When SnAl3Ag12 (P4/mmm) is calculated with r2SCAN, the intensity reflection coefficient at 450 nm is 60 %, the intensity reflection coefficient at 550 nm is 78 %, the intensity reflection coefficient at 633 nm is 83 % and the intensity reflection coefficient at 650 nm is 82 %.
When MgRu4Sn6 (I-42m) is calculated with r2SCAN, the intensity reflection coefficient at 450 nm is 47 %, the intensity reflection coefficient at 550 nm is 41 %, the intensity reflection coefficient at 633 nm is 40 % and the intensity reflection coefficient at 650 nm is 41 %.
When Sn2InPt2RhY3 (Amm2) is calculated with r2SCAN, the intensity reflection coefficient at 450 nm is 48 %, the intensity reflection coefficient at 550 nm is 49 %, the intensity reflection coefficient at 633 nm is 46 % and the intensity reflection coefficient at 650 nm is 46 %.
We ran r2SCAN+U on TlNiO3 (Pnma) and found that its intensity reflection coefficient at 450 nm is 23 %, its intensity reflection coefficient at 550 nm is 23 %, its intensity reflection coefficient at 633 nm is 24 % and its intensity reflection coefficient at 650 nm is 25 %.
When Cu3RhSr2Sb4 (P-4m2) is calculated with r2SCAN, the intensity reflection coefficient at 450 nm is 41 %, the intensity reflection coefficient at 550 nm is 39 %, the intensity reflection coefficient at 633 nm is 51 % and the intensity reflection coefficient at 650 nm is 52 %.
When La5RhZn2 (Pbam) is calculated with r2SCAN, the intensity reflection coefficient at 450 nm is 54 %, the intensity reflection coefficient at 550 nm is 59 %, the intensity reflection coefficient at 633 nm is 60 % and the intensity reflection coefficient at 650 nm is 61 %.
We ran r2SCAN on SnRuY2C (P4/mmm) and found that its intensity reflection coefficient at 450 nm is 54 %, its intensity reflection coefficient at 550 nm is 51 %, its intensity reflection coefficient at 633 nm is 52 % and its intensity reflection coefficient at 650 nm is 52 %.
We ran r2SCAN on Hf3N (P6_322) and found that its intensity reflection coefficient at 450 nm is 46 %, its intensity reflection coefficient at 550 nm is 44 %, its intensity reflection coefficient at 633 nm is 49 % and its intensity reflection coefficient at 650 nm is 50 %.
We ran r2SCAN on PtZrHf (Fmmm) and found that its intensity reflection coefficient at 450 nm is 51 %, its intensity reflection coefficient at 550 nm is 56 %, its intensity reflection coefficient at 633 nm is 59 % and its intensity reflection coefficient at 650 nm is 59 %.
When YZrGa4 (I-4m2) is calculated with r2SCAN, the intensity reflection coefficient at 450 nm is 47 %, the intensity reflection coefficient at 550 nm is 48 %, the intensity reflection coefficient at 633 nm is 48 % and the intensity reflection coefficient at 650 nm is 48 %.
We ran r2SCAN on SnZn2Rh4Ni (P4/mmm) and found that its intensity reflection coefficient at 450 nm is 56 %, its intensity reflection coefficient at 550 nm is 58 %, its intensity reflection coefficient at 633 nm is 59 % and its intensity reflection coefficient at 650 nm is 59 %.
When CuBaSe2 (P4/nmm) is calculated with r2SCAN+rVV10, the intensity reflection coefficient at 450 nm is 17 %, the intensity reflection coefficient at 550 nm is 12 %, the intensity reflection coefficient at 633 nm is 19 % and the intensity reflection coefficient at 650 nm is 20 %.
When In2Ir3Hf2 (R-3m) is calculated with r2SCAN, the intensity reflection coefficient at 450 nm is 42 %, the intensity reflection coefficient at 550 nm is 45 %, the intensity reflection coefficient at 633 nm is 46 % and the intensity reflection coefficient at 650 nm is 47 %.
When NiTi2C (Cmcm) is calculated with r2SCAN, the intensity reflection coefficient at 450 nm is 50 %, the intensity reflection coefficient at 550 nm is 52 %, the intensity reflection coefficient at 633 nm is 53 % and the intensity reflection coefficient at 650 nm is 52 %.
We ran r2SCAN on Ba5Ge3F (I4/mcm) and found that its intensity reflection coefficient at 450 nm is 39 %, its intensity reflection coefficient at 550 nm is 45 %, its intensity reflection coefficient at 633 nm is 46 % and its intensity reflection coefficient at 650 nm is 46 %.
When GaZnAg2Cu (Imm2) is calculated with r2SCAN, the intensity reflection coefficient at 450 nm is 64 %, the intensity reflection coefficient at 550 nm is 64 %, the intensity reflection coefficient at 633 nm is 72 % and the intensity reflection coefficient at 650 nm is 73 %.
When IrPtSn2 (P-3m1) is calculated with r2SCAN, the intensity reflection coefficient at 450 nm is 45 %, the intensity reflection coefficient at 550 nm is 54 %, the intensity reflection coefficient at 633 nm is 57 % and the intensity reflection coefficient at 650 nm is 58 %.
When AgCu7 (P4/mmm) is calculated with r2SCAN, the intensity reflection coefficient at 450 nm is 57 %, the intensity reflection coefficient at 550 nm is 67 %, the intensity reflection coefficient at 633 nm is 72 % and the intensity reflection coefficient at 650 nm is 74 %.
We ran r2SCAN on Cu3IrSr2Ge4 (P-4m2) and found that its intensity reflection coefficient at 450 nm is 38 %, its intensity reflection coefficient at 550 nm is 57 %, its intensity reflection coefficient at 633 nm is 68 % and its intensity reflection coefficient at 650 nm is 68 %.
When Sn3Pd12Nb (P4/mmm) is calculated with r2SCAN, the intensity reflection coefficient at 450 nm is 60 %, the intensity reflection coefficient at 550 nm is 66 %, the intensity reflection coefficient at 633 nm is 65 % and the intensity reflection coefficient at 650 nm is 64 %.
We ran r2SCAN on MoCrB (Pnma) and found that its intensity reflection coefficient at 450 nm is 52 %, its intensity reflection coefficient at 550 nm is 54 %, its intensity reflection coefficient at 633 nm is 54 % and its intensity reflection coefficient at 650 nm is 55 %.
When AuPt2Sc2 (P4/mbm) is calculated with r2SCAN, the intensity reflection coefficient at 450 nm is 46 %, the intensity reflection coefficient at 550 nm is 49 %, the intensity reflection coefficient at 633 nm is 56 % and the intensity reflection coefficient at 650 nm is 56 %.
When PdAgAuIn (F-43m) is calculated with r2SCAN, the intensity reflection coefficient at 450 nm is 31 %, the intensity reflection coefficient at 550 nm is 55 %, the intensity reflection coefficient at 633 nm is 89 % and the intensity reflection coefficient at 650 nm is 91 %.
When 2H-NiAgO2 (P6_3/mmc) is calculated with r2SCAN+U, the intensity reflection coefficient at 450 nm is 16 %, the intensity reflection coefficient at 550 nm is 18 %, the intensity reflection coefficient at 633 nm is 27 % and the intensity reflection coefficient at 650 nm is 26 %.